DFT results

r²SCAN predicts that Rh2CrSn (I4/mmm) has a unit cell volume (8 atoms) of 121.1 Å³.
r²SCAN gives the vanadium oxide V₅O₁₂ (I4̄) a unit-cell volume (34 atoms) of 385.9 Å³ and a volume per atom of 11.35 Å³.
r²SCAN predicts that Sc3Ga5O12 (Pm) has a unit cell volume (20 atoms) of 229.2 Å³ and a volume per atom of 11.46 Å³.
r²SCAN predicts that BGe₂O₆Tl (I4₁/a) has a unit cell volume (Z = 16) of 2234 Å³.
r²SCAN gives La12Ga9Ge11 (Amm2) a conventional cell volume (64 atoms) of 1548 Å³.
HISS predicts that AsGe₂Mg₂P₃ (C2) has a conventional cell volume (16 atoms) of 357.5 Å³ and a volume per atom of 22.34 Å³.
GGA-PBEsol gives LaMn4In8 (I4/mmm) a conventional cell volume of 508.7 Å³ and a number of atoms in the cell of 26.
optB86b-vdW gives ErSi (Cmcm) a unit cell volume (8 atoms) of 165.4 Å³ and a volume per atom of 20.68 Å³.
GGA-PBE gives C₂SiTi (P3m1) a volume of the unit cell (Z = 1) of 47.29 Å³ and a volume per atom of 11.82 Å³.
r²SCAN gives Hf5N2 (C2/c) a unit-cell volume (Z = 4) of 461.2 Å³.
CHGNet 0.3.0 (machine-learned potential) predicts that the lanthanum nickel silicide LaNi₂Si (R3̄m) has a unit cell volume (hexagonal axes, 12 atoms) of 208.1 Å³ and a volume per atom of 17.34 Å³.
PET-OMAD-S+D3(BJ) (machine-learned potential) gives O₃Se (C2/m) a unit cell volume of 188.7 Å³, a number of atoms in the cell of 16 and a volume per atom of 11.79 Å³.
r²SCAN gives ZrSb (P213) a volume of the unit cell of 182.6 Å³ and a number of formula units Z of 4.
DFT-LDA gives the cesium zirconium fluoride Cs₂ZrF₆ (P3̄m1) a cell volume (Z = 1) of 158.0 Å³.
MS-PBEl gives YAgGe (P63mc) a cell volume V of 126.1 Å³ and a number of atoms in the cell of 6.
rev-vdW-DF2 predicts that NbRe₂S₃Se₃ (P3m1) has a cell volume V of 171.7 Å³ and a number of formula units Z of 1.
MACE-MPA-0 (machine-learned potential) predicts that Cd₄S₃Se₆TeZn₆ (Pm) has a conventional cell volume of 512.6 Å³ and a number of formula units Z of 1.
r²SCAN predicts that BAlN2 (R-3m) has a cell volume (hexagonal axes) of 81.40 Å³ and a number of formula units Z of 3.
PET-MAD-S 1.6 (machine-learned potential) predicts that AsCaN₄P (Cc) has a cell volume V (Z = 4) of 354.1 Å³.
r²SCAN gives Cd2PI (Pna21) a cell volume V of 517.1 Å³ and a number of atoms in the cell of 16.
DFT-LDA predicts that Ge₇Pb₃Si₄ (R3m) has a unit cell volume (hexagonal axes, Z = 3) of 1010 Å³.
MACE-MPA-0 (machine-learned potential) predicts that half-Heusler BiLiMg has a unit-cell volume of 316.3 Å³, a number of atoms in the cell of 12 and a volume per atom of 26.36 Å³.
r²SCAN+rVV10 predicts that C₁₇H₁₄ClNO₅ (P1̄) has a unit cell volume of 770.6 Å³ and a number of atoms in the cell of 76.
r²SCAN+rVV10 predicts that ZrCrAu8 (P4/m) has a volume of the conventional unit cell of 172.6 Å³ and a number of atoms in the cell of 10.